Computed values

Crystal & Symmetry & Case & Functional & Result \\
\hline
PtTl2 & Fm-3m, No. 225 & - & DFT-r2SCAN & net magnetization 0.00 Bohr magnetons per atom \\
NiCoTe2 & P-3m1 & double counting: fixed, kelvin: 600 & PBEsol+DMFT at 600 K with a fixed double counting, paramagnetic & band gap of the paramagnetic state from DMFT 0.0 eV; DMFT mass enhancement 1.6; DMFT Sommerfeld coefficient C_el/T per formula unit 10.1 mJ/(mol K²); largest long-time local moment (z component, paramagnetic DMFT) 0.4 μB; highest DMFT-calculated instantaneous local moment along the quantization axis 1.45 μB \\
LiFeCrOsO6 & R3, No. 146 & transition: Curie & r2SCAN linear response & linear-response Curie–Weiss temperature Θ_CW -526 K \\
Pt3HgGa2 & P6/mmm, No. 191 & - & phonons alone in r2SCAN, at 300 K & electronic mean free path ℓ at T = 300 K calculated with r²SCAN 13.8 nm \\